DFT results

crystal  symmetry  system  theory  remark  static dielectric constant  experiment
AsPO4  Cc  -  r²SCAN  -  10  -
dialuminum trisulfide (Al2S3)  No. 146  -  GGA-PBEsol  -  9  -
montroydite (mercury monoxide)  -  -  GGA-PBEsol  -  11  static permittivity = 12.6 (298 K, red form, at 100 kHz)
half-Heusler titanium cobalt antimonide  -  -  GGA-PBE  doubtful  32  -
antimony selenide iodide (SbSeI)  No. 12  -  r²SCAN  -  40  -
BaSrNCl  No. 11  -  GGA-PBEsol  -  23  -
GaAl2P3  No. 156  (0001)-plane biaxial strain: -2.4%, cell clamped out of plane  DFT-LDA  -  11  -
Sr2TiSnO6  No. 225  -  GGA-PBEsol  -  49  -
Sr2PtTiO6  No. 87  -  r²SCAN  -  31  -
ZrTi2S6  No. 12  -  r²SCAN+rVV10  -  75  -
ZnGaON  No. 31  -  r²SCAN+rVV10  -  10  -
cubic BaZrO3  Pm-3m  -  GGA-PBEsol  -  75  static permittivity = 40 (ceramic, at 7 GHz)
zinc-blende AlAs  F-43m  +1.5% biaxial strain in the (001) plane  GGA-PBE  -  12  unstrained AlAs (F-43m): static permittivity = 10.06 (300 K)
K2LiGaF6  No. 225  -  r²SCAN  -  7  -
K2AgBi  No. 63  -  GGA-PBE  doubtful  14  -
Nb2Se3SBr4  No. 8  -  PBE+D3(BJ)  doubtful  8  -
SrLuCuTe3  No. 63  -  r²SCAN  -  17  -
AlGaB2N4  No. 38  uniaxial strain ε = +1% along [001]  GGA-PBEsol  -  10  -
SnSiO4  No. 65  -  DFT-LDA  -  12  -
4H-SiC  P63mc  -1.2% biaxial strain in the (0001) plane  GGA-PBEsol  -  11  unstrained SiC (4H, P63mc): static permittivity = 9.7 (300 K)
CaH12O6Br2  No. 150  +1% axial strain along [0001] at fixed cross-section  GGA-PBEsol  -  8  -
α-gallium(III) phosphate  No. 152  -  r²SCAN  -  6  static permittivity = 6.1 (alpha-quartz type, single crystal, in the basal plane, 298 K, unclamped, at 1 kHz)
SnGe2Te3  No. 156  -  r²SCAN+rVV10  -  122  -
Be(N3)Cl  No. 51  -  r²SCAN+rVV10  -  5  -
GaP  R-3m  -1.6% biaxial strain in the (10-10) plane  GGA-PBE  doubtful  14  unstrained GaP (zincblende, F-43m): static permittivity = 11.1 (300 K)
CdAlInSe4  No. 82  -  GGA-PBEsol  -  10  -
KBa2Nb3O10  Cmcm  -  r²SCAN  -  135  -
chalcopyrite-type NaPN2  -  (001)-plane biaxial strain: -2.4%  GGA-PBEsol  -  9  -
AlBNP  No. 156  -  GGA-PBE  -  10  -
KLiZnS2  No. 119  -  r²SCAN  -  10  -
baddeleyite-type lutetium oxide fluoride  -  -  r²SCAN  -  10  -
MgCdPb2O4  No. 6  under +1.8% shear between [001] and [010]  GGA-PBE  -  12  -